At the BLYP level, CsKAu$_2$ [#123] shows a conventional cell volume of 165.3 Å³ and a number of formula units Z of 1.

At the rVV10 level, HfTeSe [#12] shows a conventional cell volume of 345.9 Å³ and a number of atoms in the cell of 12.

At the PBEsol level, BaSr$_7$Ge$_{16}$ [#6] shows a conventional cell volume (24 atoms) of 630.7 Å³.

At the PBEsol level, Sc$_3$P$_2$ [#62] shows a conventional cell volume (Z = 4) of 365.1 Å³.

According to r²SCAN, KTlH$_2$I$_4$ [#97] has a conventional cell volume of 549.1 Å³, a number of atoms in the cell of 16 and a volume per atom of 34.32 Å³.

At the HSE06 level, SrTaPt [#129] shows a conventional cell volume (6 atoms) of 154.3 Å³ and a volume per atom of 25.71 Å³.

According to HSE06, B$_4$NP$_2$Sb [#156] has a conventional cell volume of 93.68 Å³, a number of formula units Z of 1 and a volume per atom of 11.71 Å³.

At the PBEsol level, Cd$_2$Hg$_2$MgZnTe$_6$ [#5] (remark: doubtful: it relaxed to a cell whose proportions differ from the given one's by over 8%) shows a conventional cell volume (Z = 2) of 793.8 Å³.